Simulation summary

Formula; Symmetry; Method; Result
CuLaO3; Pbcm, #57; r2SCAN; "mean phonon frequency (La) 137 cm-1; mean phonon frequency (Cu) 276 cm-1; mean phonon frequency (O) 411 cm-1"
AlZn2Ru4Ge; P4/mmm, #123; r2SCAN; "resistivity from phonons at 300 K (in the basal plane) 13.12 μΩ cm; resistivity from phonons at 300 K (along c) 15.44 μΩ cm; electron-phonon coupling constant λ 0.496; electrons' mean free path at 300 K 4.432 nm"